DFT results

Crystal & Space group & Case & Theory & Result \\
\hline
Ba3IrC3N3 & #176 & temp. 300 K & r2SCAN & frequency below which phonons contribute 90% of κ_L in 100 nm grains 97 cm⁻¹ \\
CuSeO4 & #11 & temp. 600 K & r2SCAN & frequency below which phonons contribute 50% of κ_L in 100 nm grains 71 cm⁻¹; frequency below which phonons contribute 90% of κ_L in 100 nm grains 289 cm⁻¹ \\
AlMnCu2Se4 & #82 & temp. 300 K & r2SCAN & frequency below which phonons contribute 50% of κ_L in 100 nm grains 47 cm⁻¹; frequency below which phonons contribute 90% of κ_L in 100 nm grains 106 cm⁻¹ \\
NaC6O2Br4 & #14 & temp. 300 K & r2SCAN+rVV10 & frequency below which phonons contribute 50% of κ_L in 100 nm grains 47 cm⁻¹; frequency below which phonons contribute 90% of κ_L in 100 nm grains 130 cm⁻¹ \\